Q: What does r2SCAN+rVV10 give for SrAgAs (I4₁md, tetragonal)?
A: The E_hull is 75 meV atom⁻¹, the cohesive energy is 3.57 eV atom⁻¹, the N(E_F) is 0.03 per eV per atom, the unrenormalised electronic heat capacity coefficient is 0.21 mJ/(mol K²) and the crystal density is 5.96 g/cm³.

Task: estimate the r2SCAN meta-GGA result for Pd₄Au₄Sn (I4/mmm, tetragonal).
Answer: E_hull 83 meV atom⁻¹, cohesive energy 3.89 eV atom⁻¹, N(E_F) 0.37 per eV per atom, unrenormalised electronic heat capacity coefficient 7.92 mJ/(mol K²), crystal density 14.73 g/cm³ and heat of formation with spin-orbit effects included -0.184 eV atom⁻¹

Task: estimate the r2SCAN meta-GGA result for Y₂CoPt (Pmc2₁, orthorhombic).
Answer: E_hull 105 meV atom⁻¹, cohesive energy 5.33 eV atom⁻¹, N(E_F) 0.59 per eV per atom, unrenormalised electronic heat capacity coefficient 5.60 mJ/(mol K²), crystal density 8.23 g/cm³ and heat of formation with spin-orbit effects included -0.656 eV atom⁻¹

Q: What does r2SCAN meta-GGA give for Y3Co4Ge4 (I-43m)?
A: The E_hull is 52 meV atom⁻¹, the cohesive energy is 4.81 eV atom⁻¹, the N(E_F) is 0.38 per eV per atom, the unrenormalised electronic heat capacity coefficient is 9.8 mJ/(mol K²) and the crystal density is 6.96 g/cm³.

Q: What does r2SCAN meta-GGA give for Zr₄FeCoP₂ (Pm, monoclinic)?
A: The E_hull is 75 meV atom⁻¹, the cohesive energy is 5.75 eV atom⁻¹, the N(E_F) is 0.54 per eV per atom, the unrenormalised electronic heat capacity coefficient is 10.24 mJ/(mol K²) and the crystal density is 6.66 g/cm³.

Task: estimate the r2SCAN+U+rVV10 result for LiV3I8 (R-3m).
Answer: E_hull 4 meV atom⁻¹, N(E_F) 0.49 per eV per atom, unrenormalised electronic heat capacity coefficient 13.8 mJ/(mol K²), crystal density 5.06 g/cm³ and heat of formation with spin-orbit effects included -0.790 eV atom⁻¹

Task: estimate the r2SCAN meta-GGA result for YAg7Zn5 (Imm2).
Answer: E_hull 4 meV atom⁻¹, cohesive energy 2.59 eV atom⁻¹, N(E_F) 0.37 per eV per atom, unrenormalised electronic heat capacity coefficient 11.3 mJ/(mol K²) and crystal density 8.86 g/cm³

Task: estimate the r2SCAN meta-GGA result for CaRh₂Sb₂ (C2/m, monoclinic).
Answer: E_hull 50 meV atom⁻¹, cohesive energy 4.34 eV atom⁻¹, N(E_F) 0.34 per eV per atom, unrenormalised electronic heat capacity coefficient 4.05 mJ/(mol K²), crystal density 7.38 g/cm³ and heat of formation with spin-orbit effects included -0.726 eV atom⁻¹

Q: What does r2SCAN meta-GGA give for Y₂ScRh₃ (Cmmm, orthorhombic)?
A: The E_hull is 30 meV atom⁻¹, the cohesive energy is 5.68 eV atom⁻¹, the N(E_F) is 0.38 per eV per atom, the unrenormalised electronic heat capacity coefficient is 5.46 mJ/(mol K²) and the crystal density is 7.82 g/cm³.

Task: estimate the r2SCAN meta-GGA result for TiVMnFe (P4mm, tetragonal).
Answer: E_hull 61 meV atom⁻¹, cohesive energy 4.48 eV atom⁻¹, N(E_F) 0.56 per eV per atom, unrenormalised electronic heat capacity coefficient 5.32 mJ/(mol K²) and crystal density 6.53 g/cm³

Q: What does r2SCAN meta-GGA give for Y₂IrGa (P2₁/m, monoclinic)?
A: The E_hull is 35 meV atom⁻¹, the cohesive energy is 5.37 eV atom⁻¹, the N(E_F) is 0.82 per eV per atom, the unrenormalised electronic heat capacity coefficient is 7.76 mJ/(mol K²), the crystal density is 8.10 g/cm³ and the heat of formation with spin-orbit effects included is -0.815 eV atom⁻¹.

Task: estimate the r2SCAN+rVV10 result for Ag5GaTe6 (C2/m).
Answer: E_hull 67 meV atom⁻¹, cohesive energy 2.90 eV atom⁻¹, N(E_F) 0.41 per eV per atom, unrenormalised electronic heat capacity coefficient 11.6 mJ/(mol K²), crystal density 7.77 g/cm³ and heat of formation with spin-orbit effects included -0.074 eV atom⁻¹

Q: What does r2SCAN meta-GGA give for Mg₅Pt₄Ga (P4/mmm, tetragonal)?
A: The E_hull is 85 meV atom⁻¹, the cohesive energy is 4.16 eV atom⁻¹, the N(E_F) is 0.32 per eV per atom, the unrenormalised electronic heat capacity coefficient is 7.5 mJ/(mol K²), the crystal density is 10.11 g/cm³ and the heat of formation with spin-orbit effects included is -0.711 eV atom⁻¹.

Task: estimate the r2SCAN meta-GGA result for Ti₂Pd₉Sb (P4/mmm, tetragonal).
Answer: E_hull 22 meV atom⁻¹, cohesive energy 4.63 eV atom⁻¹, N(E_F) 0.40 per eV per atom, unrenormalised electronic heat capacity coefficient 11.3 mJ/(mol K²), crystal density 10.66 g/cm³ and heat of formation with spin-orbit effects included -0.557 eV atom⁻¹

Task: estimate the r2SCAN meta-GGA result for Ca₄Pd₂Au₅ (P2/m, monoclinic).
Answer: E_hull 38 meV atom⁻¹, cohesive energy 3.80 eV atom⁻¹, N(E_F) 0.29 per eV per atom, unrenormalised electronic heat capacity coefficient 7.5 mJ/(mol K²), crystal density 9.26 g/cm³ and heat of formation with spin-orbit effects included -0.739 eV atom⁻¹

Q: What does r2SCAN meta-GGA give for Hf₂Zr₂O (P4/mmm, tetragonal)?
A: The E_hull is 55 meV atom⁻¹, the cohesive energy is 6.55 eV atom⁻¹, the N(E_F) is 0.67 per eV per atom, the unrenormalised electronic heat capacity coefficient is 7.85 mJ/(mol K²), the crystal density is 9.98 g/cm³ and the heat of formation with spin-orbit effects included is -1.161 eV atom⁻¹.

Task: estimate the r2SCAN meta-GGA result for Nb₆AuAl (Pm3̄, cubic).
Answer: E_hull 20 meV atom⁻¹, cohesive energy 5.88 eV atom⁻¹, N(E_F) 1.35 per eV per atom, unrenormalised electronic heat capacity coefficient 25.44 mJ/(mol K²), crystal density 9.22 g/cm³ and heat of formation with spin-orbit effects included -0.201 eV atom⁻¹

Task: estimate the r2SCAN meta-GGA result for RhPd2Ga3 (P4/mmm).
Answer: E_hull 77 meV atom⁻¹, cohesive energy 4.30 eV atom⁻¹, N(E_F) 0.34 per eV per atom, unrenormalised electronic heat capacity coefficient 4.86 mJ/(mol K²) and crystal density 10.2 g/cm³

Q: What does r2SCAN+rVV10 give for La₄RuCl₅ (C2/m, monoclinic)?
A: The E_hull is 44 meV atom⁻¹, the cohesive energy is 5.03 eV atom⁻¹, the N(E_F) is 0.21 per eV per atom, the unrenormalised electronic heat capacity coefficient is 4.9 mJ/(mol K²) and the crystal density is 4.75 g/cm³.

Q: What does r2SCAN meta-GGA give for NaPu₂F₈ (P1̄, triclinic)?
A: The E_hull is 0.0 meV atom⁻¹, the cohesive energy is 5.20 eV atom⁻¹, the N(E_F) is 0.66 per eV per atom, the unrenormalised electronic heat capacity coefficient is 17.2 mJ/(mol K²), the crystal density is 7.28 g/cm³ and the heat of formation with spin-orbit effects included is -3.875 eV atom⁻¹.

Task: estimate the r2SCAN meta-GGA result for Ra₃Bi₂MgO₉ (P3̄m1, trigonal).
Answer: E_hull 0.0 meV atom⁻¹, cohesive energy 4.52 eV atom⁻¹, N(E_F) 0.04 per eV per atom, unrenormalised electronic heat capacity coefficient 1.3 mJ/(mol K²), crystal density 9.09 g/cm³ and heat of formation with spin-orbit effects included -2.045 eV atom⁻¹

Task: estimate the r2SCAN meta-GGA result for BaSr₂RhIn (P4/mmm, tetragonal).
Answer: E_hull 97 meV atom⁻¹, cohesive energy 2.99 eV atom⁻¹, N(E_F) 0.62 per eV per atom, unrenormalised electronic heat capacity coefficient 7.25 mJ/(mol K²) and crystal density 4.91 g/cm³

Task: estimate the r2SCAN+rVV10 result for Sn3Se4 (R-3m).
Answer: E_hull 39 meV atom⁻¹, cohesive energy 3.45 eV atom⁻¹, N(E_F) 0.35 per eV per atom, unrenormalised electronic heat capacity coefficient 5.81 mJ/(mol K²), crystal density 6.03 g/cm³ and heat of formation with spin-orbit effects included -0.417 eV atom⁻¹

Task: estimate the r2SCAN meta-GGA result for HfBeB (P6̄m2, hexagonal).
Answer: E_hull 8 meV atom⁻¹, cohesive energy 6.11 eV atom⁻¹, N(E_F) 0.30 per eV per atom, unrenormalised electronic heat capacity coefficient 2.13 mJ/(mol K²), crystal density 9.76 g/cm³ and heat of formation with spin-orbit effects included -0.655 eV atom⁻¹